First-principles data

When the Nb-Ni-Au compound NbNiAu (space group P-6m2) is calculated with r2SCAN meta-GGA, the Nb 4d PDOS per atom integrated over occupied states is 4.4, the occupied Nb 4d band center relative to the Fermi level is -2.27 eV, the Ni 3d PDOS per atom integrated over occupied states is 8.8, the occupied Ni 3d band center relative to the Fermi level is -1.42 eV, the Au 5d PDOS per atom integrated over occupied states is 9.5 and the occupied Au 5d band center relative to the Fermi level is -5.39 eV.

When the (210) surface of cubic perovskite CsF₃Sr (outermost layer SrF₂, subsurface CsF, from the bulk band edges) is calculated with HSE06 hybrid DFT, the surface electron affinity is -0.33 eV.

We ran r2SCAN+rVV10 on CuF₁₂Sb₂ (space group P-1) and found that its hull distance is 0.0 meV per atom, its cohesive energy (E_coh) is 3.72 eV per atom, its D_calc is 4.66 g/cm3 and its E_form (SOC) is -2.360 eV per atom.

When CeIrSi₂ (cerium iridium silicide) (space group Cmcm) is calculated with r2SCAN meta-GGA, the D_calc is 8.68 g/cm3.

When the La-Au-Sn compound LaAuSn (space group P6₃mc) is calculated with r2SCAN + spin-orbit coupling (remark: The undoped crystal's own electrons and holes change the coefficient by 10 μV/K or more up to 10²⁰ per cm³ at 300 K, up to 10²⁰ at 600 K and up to 10²⁰ at 900 K, and the second set's often at heavier doping and lower temperature too. Those values, of which some even have their sign reversed, hang on the overlap, and on giving electrons and holes the same relaxation time. r2SCAN can close a real gap), the thermoelectric power of the undoped crystal at 300 K with density-of-states scattering is 57 μV K⁻¹, the thermoelectric power of the undoped crystal at 600 K with density-of-states scattering is 23 μV K⁻¹ and the thermoelectric power of the undoped crystal at 900 K with density-of-states scattering is 29 μV K⁻¹.

We ran r2SCAN+rVV10 on a hole trapped by its own lattice distortion in Ge₂S₄Si (space group P2₁/c) and found that its trapping energy is 0.15 eV, its level energy relative to the VBM (E − E_VBM) is 0.80 eV, its lattice deformation energy is 0.65 eV and its hopping barrier is 0.13 eV.

When the La-Ru-Ga compound La₂RuGa₁₂ (space group P4/nbm) is calculated with r2SCAN meta-GGA, the Ga 4s PDOS per atom integrated over occupied states is 1.0, the occupied Ga 4s band center relative to the Fermi level is -6.56 eV, the Ga 4p PDOS per atom integrated over occupied states is 2.0 and the occupied Ga 4p band center relative to the Fermi level is -3.46 eV.

When Ca₂GeO₄ (space group Fddd) (300 K) is calculated with r2SCAN meta-GGA, the phonon frequency below which 50% of the heat is carried for a grain size of 100 nm is 92 cm^-1 and the phonon frequency below which 90% of the heat is carried for a grain size of 100 nm is 234 cm^-1.

When a substitutional boron impurity at the silicon site (B_Si) in Os₂Si₃ (osmium silicide) (space group Pbcn) (Wyckoff position 8d at (0.18, 0.06, 0.59)) is calculated with HSE06 hybrid DFT, the (-1/0) CTL above the VBM is 0.00 eV and the (-1/0) CTL below the CBM is 1.42 eV.

We ran HSE06, as a correction to r2SCAN+rVV10 on the (100) surface of SSeZn₂ (space group P-4m2) and found that its HSE06 depth of the valence band maximum below the vacuum level is 6.41 eV and its EA (HSE06, most stable surface) is 3.56 eV.

When C₆H₁₇AsN₂O₅ (space group P-1) is calculated with r2SCAN+rVV10, the hull distance is 143 meV per atom, the cohesive energy (E_coh) is 4.12 eV per atom and the D_calc is 1.82 g/cm3.

When InAlSb₂ (indium aluminum antimonide) (space group I-42d) is calculated with r2SCAN+rVV10 (remark: without LO-TO splitting), the highest phonon wavenumber at q = 0 (without LO–TO splitting) is 318 cm^-1.